Simulation summary

| compound | symmetry | system | method | remark | result | experimental value |
|---|---|---|---|---|---|---|
| Ru₅Pt | Amm2, no. 38 | - | r2SCAN | - | E_above_hull 20 meV/atom; cohesive energy 6.19 eV per atom; density of states at the Fermi energy 0.73 per eV per atom; band-structure Sommerfeld coefficient γ_band 10.38 mJ/(mol K²); volumetric mass density 14.07 g cm⁻³; E_form (SOC) 0.006 eV per atom | - |
| Pd₃Se₂ | R32, no. 155 | - | a learned potential, harmonic, on a structure that the potential relaxed and DFT didn't | - | ω_upper/ω_lower of the lowest phonon gap (MLIP, 1 if none) 1; zero-point vibrational energy (ZPVE) from a machine-learning interatomic potential 27.9 meV/atom; S_vib (298 K, MLIP) 179.0 J/(mol K) | - |
| SrCaSe₂ | R3̄m, no. 166 | - | r2SCAN+rVV10 | - | C_V at 50 K 35.2 J/(mol K); C_V at 100 K 72.4 J/(mol K); C_V at 200 K 91.6 J/(mol K); C_V at 298 K 96.0 J/(mol K); C_V at 600 K 98.8 J/(mol K); C_V at 1000 K 99.6 J/(mol K) | - |
| Ba2Rh2Zn | R-3m | -1.6% biaxial strain in the (0001) plane | PBEsol+DMFT | - | Sommerfeld coefficient γ 9.990 mJ/(mol K²) | - |
| Y₆PdS₄ | Cmcm, no. 63 | - | r2SCAN | - | E_above_hull 0.0 meV/atom; cohesive energy 5.54 eV per atom; density of states at the Fermi energy 0.47 per eV per atom; band-structure Sommerfeld coefficient γ_band 12.1 mJ/(mol K²); volumetric mass density 5.07 g cm⁻³ | - |
| La₅Al₃ | I4/mcm, no. 140 | - | r2SCAN | - | E_above_hull 43 meV/atom; cohesive energy 4.12 eV per atom; density of states at the Fermi energy 0.97 per eV per atom; band-structure Sommerfeld coefficient γ_band 18.32 mJ/(mol K²); volumetric mass density 5.29 g cm⁻³ | - |
| La₄RuPd₃ | Pmm2, no. 25 | - | r2SCAN | - | E_above_hull 2 meV/atom; cohesive energy 4.98 eV per atom; density of states at the Fermi energy 0.63 per eV per atom; band-structure Sommerfeld coefficient γ_band 11.92 mJ/(mol K²); volumetric mass density 8.11 g cm⁻³ | - |
| wadeite-type Rb₂TiSi₃O₉ | - | - | r2SCAN | - | S_vib at 50 K 27 J/(mol K); S_vib at 100 K 86 J/(mol K); S_vib at 200 K 195 J/(mol K); S_vib at 298 K 286 J/(mol K); S_vib at 600 K 494 J/(mol K); S_vib at 1000 K 669 J/(mol K) | - |
| ZrMo₂O₈ | C2/c, no. 15 | - | r2SCAN | - | S_vib at 50 K 16 J/(mol K); S_vib at 100 K 54 J/(mol K); S_vib at 200 K 138 J/(mol K); S_vib at 298 K 208 J/(mol K); S_vib at 600 K 366 J/(mol K); S_vib at 1000 K 497 J/(mol K) | ZrMo2O8 (cubic, Pa-3): standard entropy 254.3 J/(mol K) (298.15 K, small chemical and phase impurities present) |
| Ca2Ni5Ga4 | Fmmm | - | r2SCAN | - | E_above_hull 46 meV/atom; cohesive energy 3.96 eV per atom; density of states at the Fermi energy 0.43 per eV per atom; band-structure Sommerfeld coefficient γ_band 11.1 mJ/(mol K²); volumetric mass density 6.16 g cm⁻³ | - |
| LiNi₂P₂ | I4/mmm, no. 139 | - | PBEsol+DMFT | - | Sommerfeld coefficient γ 6.835 mJ/(mol K²) | - |
| Hf₂Ni₆Ge | P3̄m1, no. 164 | - | r2SCAN | - | E_above_hull 96 meV/atom; cohesive energy 5.38 eV per atom; density of states at the Fermi energy 0.61 per eV per atom; band-structure Sommerfeld coefficient γ_band 13.05 mJ/(mol K²); volumetric mass density 11.04 g cm⁻³; E_form (SOC) -0.435 eV per atom | - |
| VRu₅ | Cmmm, no. 65 | - | PBEsol+DMFT | - | Sommerfeld coefficient γ 19.212 mJ/(mol K²) | - |
| LaCu2In2 | I4/mmm | - | r2SCAN | - | E_above_hull 30 meV/atom; cohesive energy 3.68 eV per atom; density of states at the Fermi energy 0.53 per eV per atom; band-structure Sommerfeld coefficient γ_band 6.25 mJ/(mol K²); volumetric mass density 7.71 g cm⁻³ | - |
| SrSc₂HfO₆ | P3̄m1, no. 164 | - | PBEsol | - | lowest zone-center optical phonon frequency (negative if imaginary) 58.30 1/cm; average ε_∞ 4.345; average linear thermal expansion coefficient at room temperature 7.476 ×10⁻⁶ K⁻¹; thermodynamic Grüneisen parameter γ_th at room temperature 1.391; isobaric heat capacity at room temperature 198.9 J/(mol K); absolute entropy at 298.15 K 213.2 J/(mol K) | - |
| Sr₂AgIn₈ | P4/mmm, no. 123 | - | r2SCAN | - | E_above_hull 72 meV/atom; cohesive energy 2.64 eV per atom; density of states at the Fermi energy 0.50 per eV per atom; band-structure Sommerfeld coefficient γ_band 12.9 mJ/(mol K²); volumetric mass density 6.73 g cm⁻³ | - |
| Hf₂MoIn | Fm3̄m, no. 225 | double counting: fixed, bands: pbesol, kelvin: 600 | PBEsol+DMFT at 600 K with a fixed double counting | - | magnetic-ion share of the DMFT DOS at the gap edge where that share is smaller (0 if gapless or if a wide band sets the gap) 0.00 %; electronic heat capacity coefficient by DMFT 5.32 mJ/(mol K²) | - |
| Zr3Cu2Zn | Fd-3m | - | r2SCAN | - | E_above_hull 57 meV/atom; cohesive energy 4.55 eV per atom; density of states at the Fermi energy 1.02 per eV per atom; band-structure Sommerfeld coefficient γ_band 14.40 mJ/(mol K²); volumetric mass density 7.43 g cm⁻³ | - |
| MgCu₃ | Pm3̄m, no. 221 | - | r2SCAN | - | E_above_hull 71 meV/atom; cohesive energy 3.37 eV per atom; density of states at the Fermi energy 0.30 per eV per atom; band-structure Sommerfeld coefficient γ_band 2.80 mJ/(mol K²); volumetric mass density 6.90 g cm⁻³ | - |
| Ba₄Zn₃Ge | Pmm2, no. 25 | - | r2SCAN | - | E_above_hull 71 meV/atom; cohesive energy 2.36 eV per atom; density of states at the Fermi energy 0.71 per eV per atom; band-structure Sommerfeld coefficient γ_band 13.44 mJ/(mol K²); volumetric mass density 4.81 g cm⁻³ | - |
| Sr8Bi5As | I-4 | - | r2SCAN+rVV10 | - | E_above_hull 35 meV/atom; cohesive energy 3.37 eV per atom; density of states at the Fermi energy 0.75 per eV per atom; band-structure Sommerfeld coefficient γ_band 24.9 mJ/(mol K²); volumetric mass density 6.06 g cm⁻³; E_form (SOC) -1.144 eV per atom | - |
| a-Al₀.₇B₀.₂₅Zr₀.₀₅O₁.₀₅N₀.₃₁ | - | - | r2SCAN+rVV10 | a learned potential made the glass | vibrational entropy at room temperature 1.50 k_B per atom; phonon zero-point energy 101 meV/atom | - |
| ScGe | Cmcm, no. 63 | - | r2SCAN | - | S_vib at 50 K 3.6 J/(mol K); S_vib at 100 K 16.6 J/(mol K); S_vib at 200 K 41.8 J/(mol K); S_vib at 298 K 59.8 J/(mol K); S_vib at 600 K 93.2 J/(mol K); S_vib at 1000 K 118.4 J/(mol K) | - |
| Fe₂RhAl₄ | P2/m, no. 10 | - | r2SCAN | - | E_above_hull 69 meV/atom; cohesive energy 4.61 eV per atom; density of states at the Fermi energy 0.32 per eV per atom; band-structure Sommerfeld coefficient γ_band 5.32 mJ/(mol K²); volumetric mass density 5.42 g cm⁻³ | - |